Simulation summary

G0W0 from r2SCAN gives ScAlCO (P3m1, trigonal) (start: r²SCAN, carriers: electrons) a minimum eigenvalue of the G0W0 electron effective mass tensor of 0.40 mₑ, a m$_{e}$* (G0W0, heaviest direction) of 3.18 mₑ, an assured electron DOS mass m$_{de}$ from one-shot GW of 2.02 mₑ, a G0W0 Fermi surface complexity factor for electrons of 6.8 and an assured electron complexity factor (G0W0) of 6.8.